Calculations on orthorhombic In2GeS (space group Pmn21, orthorhombic) with PET-OMat-S (machine-learned potential) yield an E − E(I-42d ordering) of 33.68 meV atom⁻¹.